Calculations on tetragonal Li2RbPS4 in No. 121 with PET-OMat-S (machine-learned potential) yield a unit cell volume of 367.3 Å³ and a number of formula units Z of 2.
With r2SCAN meta-GGA, we obtain for cubic LaRuSn3 in No. 223 a unit cell volume (Z = 8) of 947.6 Å³.
Calculations on Ge4S6SeTe in R3m with DFT (PBEsol) yield a unit cell volume (hexagonal axes) of 737.1 Å³ and a number of atoms in the cell of 36.
With r2SCAN+rVV10, we obtain for triclinic CsLi2Cu2Br6 in No. 2 a unit cell volume (11 atoms) of 291.8 Å³ and a volume per atom of 26.53 Å³.
With r2SCAN+rVV10, we obtain for orthorhombic CuC6O2NH4 in No. 43 a unit cell volume (224 atoms) of 2321 Å³ and a volume per atom of 10.36 Å³.
Calculations on rhombohedral Al4PAs3 in No. 160 with r2SCAN meta-GGA yield a unit cell volume (hexagonal axes) of 534.0 Å³ and a number of formula units Z of 3.
Calculations on monoclinic Ti5Ta in No. 10 with vdW-DF2 yield a unit cell volume (6 atoms) of 109.0 Å³ and a volume per atom of 18.17 Å³.
Calculations on tetragonal CsNa2BN2 in No. 139 with DFT (PBEsol) yield a unit cell volume of 197.1 Å³, a number of atoms in the cell of 12 and a volume per atom of 16.42 Å³.
Calculations on tetragonal RhPtNi2 in No. 99 with PET-OMat-S (machine-learned potential) yield a unit cell volume of 51.68 Å³, a number of formula units Z of 1 and a volume per atom of 12.92 Å³.
Calculations on triclinic MgMnTiVO6 in No. 1 with r2SCAN meta-GGA yield a unit cell volume (10 atoms) of 103.0 Å³.
With BEEF-vdW, we obtain for tetragonal Li2CaTiO4 in No. 121 a unit cell volume (Z = 2) of 187.6 Å³.
Calculations on orthorhombic SnSi2 in No. 44 with MACE-MPA-0 (machine-learned potential) yield a unit cell volume of 300.7 Å³ and a number of atoms in the cell of 12.
With r2SCAN meta-GGA, we obtain for GaVO4 in I-4 (remark: doubtful: two programs disagree under PBEsol) a unit cell volume (12 atoms) of 234.3 Å³ and a volume per atom of 19.52 Å³.
With HSE06 hybrid DFT, we obtain for trigonal Rh5Co in No. 164 (remark: doubtful) a unit cell volume (6 atoms) of 80.37 Å³.
With DFT (PBEsol), we obtain for monoclinic Nb2NiGe2 in No. 12 a unit cell volume (Z = 4) of 297.8 Å³.
With r2SCAN meta-GGA, we obtain for ZnScInO4 in Imma a unit cell volume of 344.1 Å³ and a number of formula units Z of 4.
With DFT (PBEsol), we obtain for orthorhombic SrEuMg2Bi4 in No. 63 a unit cell volume (Z = 4) of 953.2 Å³ and a volume per atom of 29.79 Å³.
With r2SCAN meta-GGA, we obtain for triclinic Ca2MgAl2Si3O12 in No. 1 a unit cell volume of 214.2 Å³ and a number of formula units Z of 1.
Calculations on monoclinic Ba8W16SiO51(TeO3)7 in No. 8 with r2SCAN meta-GGA yield a unit cell volume of 3064 Å³ and a number of atoms in the cell of 208.
Calculations on cubic AcRu4P12 in No. 204 with r2SCAN meta-GGA yield a unit cell volume (34 atoms) of 534.5 Å³.
Calculations on rock-salt MgSe in Fm-3m with HSE06 hybrid DFT yield a unit cell volume of 162.4 Å³ and a number of atoms in the cell of 8.
Calculations on tetragonal PbZnTe2 in No. 115 with SCAN yield a unit cell volume of 146.0 Å³ and a number of atoms in the cell of 4.
With r2SCAN meta-GGA, we obtain for MgRuGa5 in P4/mmm a unit cell volume (7 atoms) of 117.9 Å³ and a volume per atom of 16.84 Å³.
With DFT (PBEsol), we obtain for ordered Hf0.5Zr0.5O2 in No. 11 a unit cell volume of 249.0 Å³ and a number of atoms in the cell of 12.